DFT results

terbium monosulfide in Pm-3m (wavelength: 633, thickness: 10) was studied in DFT-PBEsol, where its least plasma energy over polarisations equals 5.40 eV, its ratio of the second-greatest to the greatest of the three principal plasma energies equals 1, its reflectance at 633 nm equals 15 %, its plasmonic quality −ε1/ε2 at 633 nm equals 0.00, its lightness L* equals 49 and its redness a* equals -6.
Within r2SCAN+rVV10, Tm<sub>3</sub>S<sub>4</sub> in C2/m is found to have a least plasma energy over polarisations of 3.07 eV, a ratio of the second-greatest to the greatest of the three principal plasma energies of 0.78, a share of sunlight that a flat surface absorbs of 65 %, a transmittance of daylight through a film 10 nm thick of 91 %, a plasmonic quality −ε1/ε2 at 1064 nm of 1.03 and a reflectance at 1064 nm of 63 %.